{"compound": "HfO2", "space_group": "Pca21", "system": "Sr on Hf's site next to Ti on Hf's site", "method": "HSE06", "remark": "the host may rearrange around Sr_Hf–Ti_Hf(0)", "metastable acceptor ionization energy (0/-) [eV]": 1.70, "metastable (0/-) level's depth below the conduction band minimum [eV]": 4.38}